Sr2Co3O5 in Immm
functional: PBEsol
lowest optical-branch frequency at the BZ center (negative for an imaginary mode): 57.69 cm-1

CaTiO₃(100) on top of Lu₂O₃(110)
functional: r2SCAN+rVV10
interfacial work of separation: 1.44 J m-2
minimum atom–atom distance between film and substrate: 2.20 Å
interface dipole barrier: 0.12 eV

intermetallic CrAu₄(231) in I4/m
functional: r2SCAN+rVV10
surface formation energy: 1.47 J m-2

intermetallic Y₂CoIr₃Ga₄ in P4̄m2
functional: r2SCAN
K0: 142 GPa

Ge₂H₂Cl₄ in P2₁/c
functional: r2SCAN+rVV10
average volume per atom: 22.9 Å³/atom

rhombohedral mercury titanate in R3c
functional: the Wannier-Mott model (on r2SCAN's masses and permittivity)
remark: by the Wannier-Mott model
theoretical exciton binding energy included in the optical gap: 0.12 eV

ZrSn₂Se₄Te₂ in P3m1
functional: LDA
average volume per atom: 26.2 Å³/atom

intermetallic Sc₄Pd₂AuGa in R3̄m
functional: r2SCAN
K0: 110 GPa

intermetallic NbPd₂Zn₃ in P4mm
functional: HSE06
heat of formation: -0.41 eV/atom

InSe₂ (indium selenide) in C2/m, (112̄) slab, 2 Se termination above In, from the bulk band edges
functional: r2SCAN+rVV10
surface electron affinity (EA): 5.25 eV

MgBe₄S₂Se₃ in Imm2
functional: r2SCAN+D4
remark: doubtful
direction-averaged hole mass mh (harmonic mean): 0.651 m_e

KCdCO3Cl in P-6m2
functional: r2SCAN
average volume per atom: 16.4 Å³/atom

SiNCl in Pca2₁
functional: r2SCAN
K0: 30 GPa

Co3Pd in Pm-3m
functional: r2SCAN
density ρ: 9.79 g/cm^3
cohesion energy: 4.52 eV/atom
DOS(EF): 0.731 per eV per atom

C₉H₁₇NO₆ in P2₁
functional: r2SCAN+rVV10
theoretical direct gap Eg^dir: 5.18 eV

Al₂V₂O₇ (aluminum vanadium oxide) in C2/c, T = 300 K
functional: r2SCAN+U
50% thermal conductivity accumulation frequency: 88 cm-1
90% thermal conductivity accumulation frequency: 342 cm-1